Simulation summary

Task: estimate the r²SCAN result for electron self-trapping in CuAu-ordered Ga0.5Al0.5As in P-4m2 (remark: no self-trapped carrier was found).
Answer: self-trapping energy 0.00 eV

Task: estimate the r²SCAN result for a self-trapped hole in spinel Y2MgS4 in Fd-3m (remark: no self-trapped carrier was found).
Answer: self-trapping energy 0.00 eV

Q: What does r2SCAN+rVV10 give for a self-trapped hole (STH) in Na3Tm2InSe6 in C2/m (remark: no self-trapped carrier was found)?
A: The self-trapping energy is 0.00 eV.

Task: estimate the r²SCAN result for electron self-trapping in Bi3In4S10 in P-1 (remark: no self-trapped carrier was found).
Answer: self-trapping energy 0.00 eV

Task: estimate the r²SCAN result for electron self-trapping in Mg2B24C in P-4n2 (remark: no self-trapped carrier was found).
Answer: self-trapping energy 0.00 eV

Task: estimate the r²SCAN result for a self-trapped electron in La5O2NS4 in C2/m (remark: no self-trapped carrier was found).
Answer: self-trapping energy 0.00 eV

Task: estimate the r²SCAN result for a self-trapped hole in La3ZnAlS7 in P63 (remark: no self-trapped carrier was found).
Answer: self-trapping energy 0.00 eV

Q: What does r2SCAN+rVV10 give for a self-trapped hole in CuHgSeBr in Pmma (remark: no self-trapped carrier was found)?
A: The self-trapping energy is 0.00 eV.

Task: estimate the r²SCAN result for a self-trapped electron in Sr2YAg5S6 in C2/m (remark: no self-trapped carrier was found).
Answer: self-trapping energy 0.00 eV

Q: What does r2SCAN+rVV10 give for a self-trapped hole in Sr3In2P4 in Pnnm (remark: no self-trapped carrier was found)?
A: The self-trapping energy is 0.00 eV.

Task: estimate the r²SCAN result for a self-trapped electron in Zn2OS in I-42d (remark: no self-trapped carrier was found).
Answer: self-trapping energy 0.00 eV

Task: estimate the r²SCAN result for a self-trapped hole (STH) in double perovskite Ba2InNbO6.
Answer: self-trapping energy 0.41 eV, height of the level above the top of the valence band 1.46 eV, lattice distortion energy 1.05 eV and hopping activation energy Ea 0.12 eV

Q: What does r²SCAN give for electron self-trapping in CuInHfS4 in Imma (remark: no self-trapped carrier was found)?
A: The self-trapping energy is 0.00 eV.

Q: What does r2SCAN+rVV10 give for electron self-trapping in AgCd2GaSe4 in I-42m (remark: no self-trapped carrier was found)?
A: The self-trapping energy is 0.00 eV.

Task: estimate the r²SCAN result for electron self-trapping in Sr6ZrO8 in Fm-3m (remark: no self-trapped carrier was found).
Answer: self-trapping energy 0.00 eV

Q: What does r²SCAN give for electron self-trapping in ordered In0.5Al0.5P in P-4m2 (remark: no self-trapped carrier was found)?
A: The self-trapping energy is 0.00 eV.